r2SCAN with spin–orbit coupling run on monoclinic BaAlNbO₅ (C2/c, #15), n-type carriers finished: largest ratio of power factor to scattering time at room temperature = 25 ×10¹⁰ W/(m K² s), largest ratio of power factor to scattering time at 600 K = 48 ×10¹⁰ W/(m K² s), largest ratio of power factor to scattering time at 900 K = 64 ×10¹⁰ W/(m K² s)
r²SCAN run on orthorhombic BaMgPtZn₂ (Imm2, #44) finished: abs(CQ) for Mg = 4.48 MHz, max. NQR freq. (Mg) = 1.19 MHz
r2SCAN+rVV10 run on monoclinic C₆H₆BrClKNO₃S (P2₁/c, #14) finished: abs(CQ) for N = 5.97 MHz, max. NQR freq. (N) = 5.92 MHz, main component Vzz of the EFG tensor at S = 1.12 ×10²¹ V/m², asymmetry parameter η of the S EFG tensor = 0.57, abs(CQ) for S = 1.88 MHz, max. NQR freq. (S) = 0.991 MHz
r²SCAN run on colusite Cu₁₃Ge₃WS₁₆ finished: shear modulus of elasticity = 35.2 GPa, elastic modulus = 92.1 GPa, Poisson's ratio ν = 0.31, calculated density = 4.91 g/cm^3, K = 79.6 GPa, A^U = 0.61
WC run on trigonal TlSnGaF₆ (P3, #143) finished: hole effective mass (harmonic mean over directions) = 2.931 mₑ
r²SCAN run on orthorhombic NaLa(CO₃)₂ (Pmc2₁, #26) (remark: signs depend on the cell's orientation) finished: electro-optic coefficient r42 = 3.35 pm/V, electro-optic coefficient r23 = 2.97 pm/V, electro-optic coefficient r51 = -1.26 pm/V, electro-optic coefficient r13 = -0.87 pm/V, electro-optic coefficient r33 = -0.48 pm/V
r2SCAN+rVV10 run on triclinic RbHg₂AuCl₈ (P1̄, #2) finished: mean Bader effective charge QB of Rb = 0.88 e, mean Bader effective charge QB of Hg = 0.88 e, mean Bader effective charge QB of Au = 0.87 e, mean Bader effective charge QB of Cl = -0.44 e
r2SCAN+rVV10 run on WC-type MoP(101̄0)/rhombohedral BaTiO₃(112̄0) stack (remark: this method failed a lab check: work of separation) finished: work per unit area to separate the interface into two free surfaces = 0.92 J/m^2
r2SCAN+rVV10 run on triclinic C₁₆H₁₃IN₂S (P1̄, #2) finished: electron effective mass for density of states calculations = 6.3 mₑ, CB effective density of states at room temperature = 4e+20 cm⁻³, ΔE to next CB = 0.20 eV, effective mass (holes) = 16 mₑ, DOS effective mass m*_DOS (holes) = 11 mₑ, Nv at room temperature = 9e+20 cm⁻³
r²SCAN run on rhombohedral Ba₃(AsO₄)₂ (R3̄m, #166) finished: bulk modulus B = 78 GPa
r2SCAN+rVV10 run on monoclinic Y₆SnGe₂Se₃ (C2/m, #12) finished: interband contribution to ε2 at 3 eV = 8.7, interband contribution to ε2 at 5 eV = 7.2
r²SCAN run on tetragonal Fe₂Pt (I4/mmm, #139) finished: calculated density = 12.83 g/cm^3, energy relative to competing phases = 51 meV/atom, cohesive energy (E_coh) = 5.20 eV atom⁻¹, Fermi-level density of states = 0.86 per eV per atom